Formula  Symmetry  System  Method  Remark  Result
Pd14CuSb  Amm2  -  DFT-r2SCAN  -  DOS at EF 1.15 per eV per atom
CoAlSi  F-43m  -  DFT-r2SCAN  -  CIELAB lightness L* 80; CIELAB red-green coordinate a* 2; CIELAB b* 14; C* value in CIELAB color space 14
Ti2Rh2Co2ZnAl  P-4m2  -  DFT-PBEsol  without LO-TO splitting  highest-frequency Γ mode without LO–TO splitting 361 1/cm
LuNiAl2  Cmcm  -  DFT-r2SCAN  -  Fermi-level DOS projected onto Lu 5d orbitals (per eV per Lu atom) 0.57; Fermi-level DOS projected onto Lu 4f orbitals (per eV per Lu atom) 0.002; Fermi-level DOS projected onto Ni 3d orbitals (per eV per Ni atom) 0.25; Fermi-level DOS projected onto Al 3p orbitals (per eV per Al atom) 0.25
tetragonal Cu2ZnSnSe4 (100) on orthorhombic Sb2S3 (100)  -  -  r²SCAN+rVV10  -  W_sep 0.495 J m-2; minimum interfacial distance 2.22 angstrom; dipole potential step across the interface 0.227 eV
VPtGa  Cmmm  -  DFT-r2SCAN  -  shortest Pt–Ga bond length 2.64 angstrom; dNN(V–V) 2.64 angstrom
VOF(001) surface  P41212  7.6 Å thick film  DFT-r2SCAN  -  magnetic moment per atom 0.67 μB per atom
ScHf2ZrP4  P2/m  -  DFT-r2SCAN  -  absolute value of eQV_zz/h at the zirconium nucleus 3.86 MHz; highest Zr NQR frequency 1.06 MHz
SrMg5Pd2  Immm  -  DFT-PBEsol  -  calculated band gap 0.00 eV
La3Gd5O12  I212121  -  r²SCAN and HSE06  -  strongest IR peak position 320 1/cm; intensity of the strongest IR band 2555 km/mol; combined IR intensity of all vibrational modes 17247 km/mol; frequency of the highest polar LO mode 583 1/cm
La2Pd5Sn3  Ibam  -  DFT-r2SCAN  -  ρλ product along the least favorable axis 29.3 ×10⁻¹⁶ Ω m²
CuZn(SeO3)2  P21/c  -  DFT-r2SCAN  -  B/G ratio 1.58; longitudinal sound velocity 4.67 km/s; transverse sound velocity 2.74 km/s; average sound velocity 3.03 km/s; TD 398 K; minimal lattice thermal conductivity (k_min) 1.1 W/mK
Cd5Hg3S8  P3m1  -1% biaxial strain in the (0001) plane  DFT-HSE06  without LO-TO splitting  highest-frequency Γ mode without LO–TO splitting 298 1/cm
ZrNiZnIn  F-43m  -  DFT-r2SCAN  -  λ_dip (reflectance) 600 nm; reflectivity at the dip 42 %
GeOSe  P21/c  -  r²SCAN and r²SCAN+rVV10  -  frequency of the highest polar LO mode 926 1/cm
CdIn4Bi4S  R3m  -  DFT-PBEsol  -  min. optical phonon freq. at Γ (imag. as negative) 17.42 1/cm